compound; space group; functional; remark; result
Mn2SeO4; Fddd; PBE+U; -; "unit cell volume 743.1 Å³; number of formula units Z 8"
Fe₂Si₇GeAs₃P₅; P1; DFT-r2SCAN; -; "unit cell volume 302.2 Å³; number of formula units Z 1"
Sr₂AgMg; Amm2; r²SCAN+D3(BJ); -; "unit cell volume 277.3 Å³; number of formula units Z 2"
Mg₄ZnO₅; Immm; DFT-PBEsol; -; "unit cell volume 188.3 Å³; number of formula units Z 2"
W₂PtAl₅; P4/mmm; MACE-MPA-0 (machine-learned potential); -; unit cell volume (8 atoms) 120.8 Å³
ordered GaP₀.₄As₀.₆; R3m; DFT-PBEsol; -; "unit cell volume (hexagonal axes, 30 atoms) 648.2 Å³; volume per atom 21.61 Å³"
ZnS₂; P-42₁m; r²SCAN+rVV10; -; "unit cell volume 120.2 Å³; number of atoms in the cell 6"
ordered SnTe₀.₇₅S₀.₂₅; Cmc2₁; rev-vdW-DF2; -; "unit cell volume (32 atoms) 979.7 Å³; volume per atom 30.62 Å³"
Fe₄PtNi; P6/mmm; r²SCAN+rVV10; doubtful; "unit cell volume (Z = 1) 73.67 Å³; volume per atom 12.28 Å³"
In2GaAlP4; R3m; DFT-PBEsol; -; "unit cell volume (hexagonal axes) 546.3 Å³; number of atoms in the cell 24"
PdInAgCu; P4mm; r²SCAN+D3(BJ)-ATM+SOC; -; unit cell volume (Z = 1) 64.48 Å³
SbAlPAs; R3m; DFT-HSE06; -; unit cell volume (hexagonal axes, 24 atoms) 647.4 Å³
Bi4Se3Te3; Cm; PET-MAD-S 1.6+D3(BJ) (machine-learned potential); -; "unit cell volume 631.9 Å³; number of atoms in the cell 20"
Al₅N₃As₂; I-4m2; LAK; -; "unit cell volume 293.0 Å³; number of atoms in the cell 20; volume per atom 14.65 Å³"
TiW₇; Cmmm; PET-OMAD-S (machine-learned potential); -; unit cell volume (Z = 2) 251.2 Å³
Ca₂Sc₂CAs₂; P-6m2; DFT-r2SCAN; -; "unit cell volume 163.4 Å³; number of atoms in the cell 7; volume per atom 23.35 Å³"
Cs2Zn8O9; R-3m; r²SCAN+rVV10; -; unit cell volume (hexagonal axes, Z = 3) 873.2 Å³
TiNb₃N₂; Imm2; PET-OMat-S (machine-learned potential); -; "unit cell volume 164.3 Å³; number of atoms in the cell 12"
Mg₃CdS₄; P-43m; rSCAN; -; "unit cell volume 185.8 Å³; number of formula units Z 1; volume per atom 23.22 Å³"
ordered Ge₀.₅Si₀.₅O₂; P2₁; PET-MAD-S 1.6 (machine-learned potential); -; "unit cell volume 174.1 Å³; number of atoms in the cell 12"
HfTaN; P4/nmm; DFT-r2SCAN; -; "unit cell volume 84.42 Å³; number of formula units Z 2"
As₂PoTe₂; C2/m; r²SCAN+rVV10; -; "unit cell volume 596.8 Å³; number of atoms in the cell 20"
Ni₂Pt₂Al₅Si₃; Fmm2; MACE-MPA-0 (machine-learned potential); -; "unit cell volume 748.1 Å³; number of atoms in the cell 48"
Hf₂TiGeO₈; P2; DFT-PBEsol; -; "unit cell volume (12 atoms) 148.3 Å³; volume per atom 12.35 Å³"
NiSe₂; P-3m1; DFT (LDA); -; "unit cell volume (3 atoms) 50.06 Å³; volume per atom 16.69 Å³"
KZnP; P6₃/mmc; DFT-r2SCAN; -; unit cell volume (Z = 2) 144.7 Å³
MnRe₅Cd₂Ge₄; Cmmm; r²SCAN+rVV10; not the ground state; "unit cell volume 424.2 Å³; number of formula units Z 2; volume per atom 17.68 Å³"
AlGa₅P₃As₃; Cm; GFN1-xTB (tight binding); -; "unit cell volume 548.7 Å³; number of atoms in the cell 24; volume per atom 22.86 Å³"
Ti₇NbN₈; R-3m; DFT-r2SCAN; -; "unit cell volume (hexagonal axes) 923.5 Å³; number of atoms in the cell 96"
Au₂CuSn₃; R-3c; DFT-PBEsol; -; "unit cell volume (hexagonal axes) 764.4 Å³; number of atoms in the cell 36"
PtSnS4; C2/m; SevenNet-l3i5+D3(BJ) (machine-learned potential); -; "unit cell volume 245.2 Å³; number of formula units Z 2"
B₄AlSb₂As₃; Imm2; PET-OMAD-S (machine-learned potential); -; unit cell volume (20 atoms) 338.5 Å³